HfZr3O8 (P1) / r2SCAN / Fröhlich polaron binding energy Ep (hole) 255 meV / electron Fröhlich polaron binding energy 270 meV